DFT (r2SCAN) predicts that TiV2Cu [P4mm] has a Ti 3d projected DOS at the Fermi level (states/eV per Ti atom) of 0.98, a V 3d projected DOS at the Fermi level (states/eV per V atom) of 1.03 and a Cu 3d projected DOS at the Fermi level (states/eV per Cu atom) of 0.19. DFT (r2SCAN) predicts that the (1 0 0) face of tetragonal lanthanum orthoarsenate [I41/amd] has a surface energy γ of 0.6 J/m². DFT (r2SCAN) predicts that trigonal ZrPt3Zn2 [P-3m1] has a hyperbolic window width of 0.00 eV and a mean interband ε″ (800–2500 nm) of 42. DFT (r2SCAN) predicts that orthorhombic Fe5Rh [Cmmm] has a hyperbolic window width of 0.00 eV and a mean interband ε″ (800–2500 nm) of 42. DFT (r2SCAN) predicts that tetragonal Ti4BiSb [I4mm] has an imaginary part of the interband dielectric function at 0.5 eV of 49, an imaginary part of the interband dielectric function at 0.75 eV of 48, an imaginary part of the interband dielectric function at 1 eV of 38, an imaginary part of the interband dielectric function at 1.25 eV of 29, an imaginary part of the interband dielectric function at 1.5 eV of 22 and an imaginary part of the interband dielectric function at 2 eV of 15. r²SCAN+U predicts that monoclinic Pb3Cu3(PO4)4 [C2/c] has a formation energy of -2.0 eV/atom. DFT (r2SCAN) gives trigonal BaSrGa4O8 [P-31m] a shear modulus of 41.2 GPa, an E of 109 GPa, a negative ratio of transverse to axial strain of 0.32, a theoretical density of 5.15 g/cm^3, a B of 100 GPa and a universal elastic anisotropy (AU) of 0.17. r²SCAN with HSE06 band edges gives O substituting for S in tetragonal Zn3P2S8 [P-4n2] (8i site, fractional coordinates 0.03, 0.24, 0.37, growth regime where this defect forms most readily) (remark: further charges may be stable) a formation energy E_f of the defect with charge 0 for a Fermi level at the top of the valence band of 0.39 eV. r²SCAN+rVV10 predicts that MgHgTe2 [P-4m2] (remark: without LO-TO splitting) has a highest-frequency Γ mode without LO–TO splitting of 255 1/cm. DFT (r2SCAN) predicts that monoclinic VAsP [C2/m] has a magnitude of CQ(As) of 47.7 MHz, an As NQR frequency ν_NQR (highest line) of 24.6 MHz, an electric field gradient (EFG) Vzz at phosphorus nuclei of -6.65 ×10²¹ V/m² and a ηQ(P) of 0.76. SevenNet-0+D3(BJ) (machine-learned potential) predicts that Cs3F2Cl [P-3m1] has a formation energy of -2.5 eV/atom. DFT (LDA) gives In substituting for Ga (site 3 of 3) in trigonal Ga5AlN5As [P3] (dopant: In, 6.67%) a photon energy at which the absorption coefficient reaches 10 μm⁻¹ of 3.002 eV, a reflectance (589 nm) of 23.86 %, a n at 589 nm of 2.903, an absorption index k at 589 nm of 0.131, a n at 193 nm of 2.371 and an absorption index k at 193 nm of 1.790. r²SCAN + spin-orbit coupling predicts that HfZr2Pt4Sb4 [I-42m] (remark: The undoped crystal's own electrons and holes change the coefficient by 10 μV/K or more up to 10¹⁸ per cm³ at 900 K, and the second set's often at heavier doping and lower temperature too. Those values hang on the gap, and on giving electrons and holes the same relaxation time. HSE06 gives these bands a gap of 1.15 eV) has an intrinsic carrier density at 600 K of 6.1e+15 cm⁻³ and an intrinsic carrier density at 900 K of 3.2e+17 cm⁻³. r²SCAN+rVV10 gives ferroelectric tin hexathiohypodiphosphate an E_above_hull of 0.0 meV per atom, a cohesive energy (E_coh) of 3.68 eV/atom, a theoretical density of 3.50 g/cm^3 and a ΔHf (incl. SOC) of -0.423 eV/atom. As measured, it has a density of 3.56 g/cm³. r²SCAN+rVV10 predicts that monoclinic W2S3Se [Cm] (+2.4% equibiaxial strain in (100)) has a hole eff. mass (directional harmonic avg.) of 0.603 mₑ. DFT (r2SCAN) predicts that orthorhombic zinc selenate [Cmcm] has a maximum phonon frequency of 952 1/cm, a zone-center wavenumber νLO of the highest longitudinal mode of 952 1/cm, a ⟨ωph⟩ of 389 1/cm, a Debye temperature from the mean lattice vibrational frequency of 745 K, a maximum phonon gap width Δω_max of 235 1/cm and a zero-point energy of 72.3 meV per atom. perturbation theory (r²SCAN) gives Tl2MgSiTe4 [I-42m] a high-frequency dielectric constant used as input to AMSET of 9.3. r²SCAN+rVV10 predicts that a-Si-Ca-Y-O-N (cation ratio Si:Ca:Y = 72:17:11, N/(N+O) = 0.39) (remark: a learned potential made the glass; this method failed its lab check; its conductivities tend to be low) has a thermal conductivity at 100 K from Allen-Feldman theory of 0.404 W/(m K), a thermal conductivity at 150 K from Allen-Feldman theory of 0.585 W/(m K), a thermal conductivity at 200 K from Allen-Feldman theory of 0.715 W/(m K), a thermal conductivity at 250 K from Allen-Feldman theory of 0.810 W/(m K), a thermal conductivity at 400 K from Allen-Feldman theory of 0.978 W/(m K) and a thermal conductivity at 500 K from Allen-Feldman theory of 1.04 W/(m K). DFT-PBEsol gives rhombohedral Mg3CdSnO6 [R3m] a calculated electronic band gap of 0.0 eV. HSE06 + spin-orbit coupling gives free holes in cubic TiIrZnAl [F-43m] a maximum power factor per unit relaxation time (PF/τ) for Seebeck magnitudes ≥ 100 μV/K at room temperature of 20 ×10¹⁰ W/(m K² s). DFT (r2SCAN) predicts that monoclinic zirconium titanate [P2/c] has a temperature derivative of the conduction band minimum energy at room temperature without thermal expansion of -0.19 meV/K, a fixed-lattice zero-point renormalisation of the conduction band edge of -250 meV and a phonon-induced CBM shift at room temperature in a fixed cell of -272 meV. hybrid DFT (HSE06) gives orthorhombic Cu4In4Se7S [Imm2] (uniaxial strain ∥ [010]: -1.2%) a calculated direct gap Eg,dir of 0.762 eV. r²SCAN+rVV10 predicts that Ba2ZnBiSb [Cmc21] has a hole eff. mass (a direction) of 0.14 mₑ, a b-axis hole mass mh,b of 0.51 mₑ and a m*h,∥c of 0.84 mₑ. r²SCAN with HSE06 band edges gives Ag on Mg's site in Ag2MgSnS4 [I-4] a N_unpaired (q = 0) of 1 and a N_unpaired (q = -1) of 0.00. r²SCAN+rVV10 gives cubic MgAl2O4(111)/anosovite-type Ta3N5(110) a work of separation (WoS) of 2.22 J/m², a minimum atom–atom distance between film and substrate of 1.85 angstrom and an interface dipole (ID) of -2.67 eV. DFT (r2SCAN) gives tetragonal Y2MgAu3Al4 [P-4m2] a L* of 73, a CIELAB a* of 0.00, a b* (CIELAB color) of -1 and a colour coordinate C* (CIELAB) of 1. DFT (r2SCAN) gives a configurationally random alloy of Co2MnGa0.25Sb0.75 [Fm-3m] an average first-neighbour Co–Ga interatomic distance of 2.53 angstrom and an average first-neighbour Co–Sb interatomic distance of 2.56 angstrom. r²SCAN+U gives triclinic MnCmGeO5 [P-1] an effective electron mass at 4° to the c direction of 1.3 mₑ, an effective electron mass at 26° to the [110] direction of 5.5 mₑ and an effective electron mass at 10° to the [1−10] direction of 27 mₑ. DFT (r2SCAN) predicts that rhombohedral Ca2Pt6ZnB [R-3m] has a shortest Pt–B distance of 2.09 angstrom, a shortest Pt–Zn distance of 2.55 angstrom and a shortest Ca–Pt distance of 3.03 angstrom. DFT (r2SCAN) predicts that PbMgCdO4 [Imma] has a formation energy of -1.7 eV/atom. DFT (r2SCAN) predicts that monoclinic Y4FeAu [C2/c] has a K0 of 48 GPa. DFT-PBEsol gives triclinic Sr2In4O7N [P1] (long dopant–dopant distance) a total spin magnetic moment of the cell of 2 Bohr magnetons, a maximum local spin moment of 0.660 Bohr magnetons and an energy change ΔE on forming the pair from isolated defects of 0.001 eV.